First-principles data

* arsenopyrite (FeAsS), substitutional bromine on the sulfur site: r²SCAN with HSE06 band edges (+/0) charge transition level above the VBM 0.72 eV, (+/0) charge transition level below the CBM 0.56 eV, (0/-) charge transition level above the VBM 1.25 eV, (0/-) charge transition level below the CBM 0.03 eV